Simulation summary

TiAl3MgNaSi2O12 (C2, monoclinic)
functional: r²SCAN
total magnetic moment per formula unit: 0.00 μB

CrSi3 (P-1, triclinic)
functional: r²SCAN
total spin moment: 0.00 μB/formula unit

Mn12Ge5 (I4/m, tetragonal)
functional: r²SCAN
net moment: 0.00 μB/formula unit

Dy2Si2O7 (C2/m)
functional: PBEsol
remark: another spin order may be lower
magnetic moment per formula unit: 10.00 μB

BiEuSr2O6 (R-3, rhombohedral)
functional: r²SCAN
total magnetic moment: 6.0 μB/formula unit

Al2Cr2Bi2O9 (Pbam, orthorhombic)
functional: r²SCAN
total spin moment per formula unit: 0.00 μB

Co4RuFeSc2C2 (I4/mmm, tetragonal)
functional: r²SCAN
remark: another spin order may be lower
magnetic moment: 4.07 μB per formula unit

YbGaSn (P63/mmc)
functional: r²SCAN
total magnetic moment: 0.00 μB per formula unit